Simulation summary

[r2SCAN meta-GGA] Ti3IrAl2N [Fd-3m]: energy above the hull (EAH) = 0.0 meV/atom, cohesive energy (E_coh) = 5.93 eV per atom, D(E_F) = 0.47 per eV per atom, unrenormalised electronic heat capacity coefficient = 7.77 mJ/(mol K²), theoretical density = 7.10 g cm⁻³, E_form (SOC) = -1.190 eV per atom
[r2SCAN meta-GGA] YMg2Ag3 [P4/mmm]: energy above the hull (EAH) = 39 meV/atom, cohesive energy (E_coh) = 2.92 eV per atom, D(E_F) = 0.42 per eV per atom, unrenormalised electronic heat capacity coefficient = 6.00 mJ/(mol K²), theoretical density = 6.38 g cm⁻³
[r2SCAN meta-GGA] FrInSn [P4/nmm]: energy above the hull (EAH) = 0.0 meV/atom, D(E_F) = 0.27 per eV per atom, unrenormalised electronic heat capacity coefficient = 1.95 mJ/(mol K²), theoretical density = 6.34 g cm⁻³, E_form (SOC) = -0.291 eV per atom
[r2SCAN meta-GGA] Fe5Al [C2/m]: energy above the hull (EAH) = 38 meV/atom, cohesive energy (E_coh) = 4.59 eV per atom, D(E_F) = 0.65 per eV per atom, unrenormalised electronic heat capacity coefficient = 9.24 mJ/(mol K²), theoretical density = 7.05 g cm⁻³
[r2SCAN+rVV10] CsPSeS2 [Immm]: entropy of lattice vibrations at 50 K = 36.0 J/(mol K), entropy of lattice vibrations at 100 K = 79.5 J/(mol K), entropy of lattice vibrations at 200 K = 141.5 J/(mol K), entropy of lattice vibrations at 298 K = 184.0 J/(mol K), entropy of lattice vibrations at 600 K = 265.0 J/(mol K), entropy of lattice vibrations at 1000 K = 327.5 J/(mol K)
[r2SCAN meta-GGA] GdPdH4 [Cmcm]: energy above the hull (EAH) = 4 meV/atom, cohesive energy (E_coh) = 3.41 eV per atom, D(E_F) = 0.14 per eV per atom, unrenormalised electronic heat capacity coefficient = 1.92 mJ/(mol K²), theoretical density = 7.75 g cm⁻³
[PBEsol+DMFT] RuPtAl2 [P4/mmm]: γ_el = 1.464 mJ/(mol K²)
[r2SCAN meta-GGA] CaZn3Ge2 [C2/m]: energy above the hull (EAH) = 82 meV/atom, cohesive energy (E_coh) = 2.64 eV per atom, D(E_F) = 0.19 per eV per atom, unrenormalised electronic heat capacity coefficient = 2.70 mJ/(mol K²), theoretical density = 5.66 g cm⁻³